Simulation summary

[DFT-LDA] Pt2CuGa (P4/mmm): unit cell volume = 54.17 Å³, number of formula units Z = 1
[MACE-MPA-0 (machine-learned potential)] Cr3C (Pnma): volume of the conventional unit cell = 154.3 Å³, number of formula units Z = 4
[r2SCAN meta-GGA] RbPdF4 (P4/mmm): conventional cell volume = 104.1 Å³, number of atoms in the cell = 6, volume per atom = 17.35 Å³
[PBE+D3(BJ)] HfSnP2Br2 (Pm): unit cell volume = 147.3 Å³, number of atoms in the cell = 6
[DFT (PBE)] cristobalite-type germanium dioxide (P4_12_12): cell volume V (12 atoms) = 188.6 Å³, volume per atom = 15.72 Å³
[HSE06 hybrid DFT] cadmium telluride: unit-cell volume = 284.0 Å³, number of atoms in the cell = 8, volume per atom = 35.50 Å³
[r2SCAN+SOC] Ba2MgUO6 (Fm-3m): volume of the unit cell = 589.3 Å³, number of formula units Z = 4
[MACE-MPA-0 (machine-learned potential)] Li2TlI3 (P-4m2): volume of the conventional unit cell = 214.4 Å³, number of atoms in the cell = 6, volume per atom = 35.74 Å³
[r2SCAN meta-GGA] Y2Fe3Al14 (P6_3/mmc): cell volume V = 594.7 Å³, number of formula units Z = 2, volume per atom = 15.65 Å³
[HSE06 hybrid DFT] FrScSe2 (P63/mmc): cell volume V (8 atoms) = 239.3 Å³
[r2SCAN meta-GGA] SrBeSi2N4 (R3): unit cell volume (hexagonal axes, Z = 3) = 287.3 Å³
[HSE06+D3] ilmenite-type sodium niobate (R-3): volume of the conventional unit cell (hexagonal axes, 30 atoms) = 369.9 Å³, volume per atom = 12.33 Å³
[DFT (PBEsol)] NaBaHgAs (F-43m): volume of the conventional unit cell = 451.3 Å³, number of atoms in the cell = 16
[HSE06 hybrid DFT] potassium hexafluoroantimonate (P312): conventional cell volume = 160.6 Å³, number of formula units Z = 1
[EAM (force field)] Co2Pt2Cu3 (C2/m): volume of the conventional unit cell = 169.2 Å³, number of formula units Z = 2, volume per atom = 12.09 Å³
[PET-MAD-S 1.6 (machine-learned potential)] Hf5Zr3Pt2Cu2 (Cm): unit cell volume = 461.4 Å³, number of formula units Z = 2